Computed values

According to DFT (PBEsol), CaYO4 (Cm) has a conventional cell volume of 159.2 Å³ and a number of atoms in the cell of 12. According to DFT (PBEsol), zirconium germanate (ZrGeO4) (I41/a) has a unit cell volume (24 atoms) of 249.8 Å³. At the r²SCAN+rVV10 level, PdPt2Al3 (P4/mmm) shows a cell volume of 85.41 Å³, a number of formula units Z of 1 and a volume per atom of 14.24 Å³. At the MACE-MPA-0 (machine-learned potential) level, Ga3AlN3As (R3m) shows a unit cell volume (hexagonal axes) of 329.9 Å³ and a number of formula units Z of 3. According to r²SCAN+rVV10, bcc ruthenium has a cell volume V of 27.69 Å³, a number of atoms in the cell of 2 and a volume per atom of 13.84 Å³. According to HSE06 hybrid DFT, La2AlGe (Amm2) has a unit cell volume (Z = 2) of 224.4 Å³. At the r2SCAN meta-GGA level, zinc-blende MgSe (F-43m) shows a cell volume V of 209.4 Å³ and a number of atoms in the cell of 8. According to DFT (PBEsol), Fe3PtPd (P4mm) has a unit-cell volume (10 atoms) of 128.9 Å³.